compound, symmetry, case, functional, calculated smallest direct gap [eV]
HfPtSi, "F-43m, no. 216", under biaxial strain of -0.75% in the (111) plane, PBE0@PBE, 3.369